| Formula | Space group | System | Functional | Remark | Result |
|---|---|---|---|---|---|
| In2BiTe4 | P4/nnc | - | r²SCAN+rVV10 and r²SCAN | - | average LO phonon energy 15 meV |
| AuMg11Sr | C2/m | - | r2SCAN meta-GGA | - | cell volume per atom 23.6 A^3/atom |
| BiAu6Pd2 | C2/m | - | r2SCAN meta-GGA | - | imaginary dielectric function ε2 (interband only) at 3 eV 11; imaginary dielectric function ε2 (interband only) at 5 eV 6.0 |
| K3La2AcS6 | C2/m | - | r²SCAN+rVV10 | - | avg. Bader charge (K) 0.81 e; avg. Bader charge (La) 1.93 e; avg. Bader charge (Ac) 2.06 e; avg. Bader charge (S) -1.39 e |
| LiTbSe2 | R-3m | F on Se's site | HSE06 hybrid DFT | further charges may be stable; 4f levels left out | ε(+/0) − Ev 2.29 eV; Ec − ε(+/0) 0.01 eV |
| RbFeF3 | Cmmm | - | r²SCAN+U and HSE06 | - | ωLO,max 496 cm⁻¹ |
| MnThSe3 | Cmcm | - | r2SCAN meta-GGA | - | rms displacement u_rms of Mn along [100] at T = 298 K 0.168 angstrom; Mn rms displacement from equilibrium along b, ⟨u_b²⟩^(1/2), at 298 K 0.128 angstrom; rms displacement of Mn along c at 298 K 0.101 angstrom; rms displacement u_rms of Th along [100] at T = 298 K 0.073 angstrom; Th rms displacement from equilibrium along b, ⟨u_b²⟩^(1/2), at 298 K 0.098 angstrom; rms displacement of Th along c at 298 K 0.091 angstrom |
| CrLa2N3 | C2/c | - | HSE06 hybrid DFT | - | calculated bandgap 0.00 eV |